Calculated properties

Q: What does r2SCAN meta-GGA give for SrAuAl in P4/nmm?
A: The mean Bader atomic volume of strontium is 21.6 Å3, the mean Bader atomic volume of gold is 41.9 Å3 and the mean Bader atomic volume of aluminum is 10.6 Å3.

Q: What does r2SCAN+rVV10 give for CuIn₂Te₄ in C2/m?
A: The mean Bader atomic volume of copper is 15.1 Å3, the mean Bader atomic volume of indium is 23.0 Å3 and the mean Bader atomic volume of tellurium is 36.6 Å3.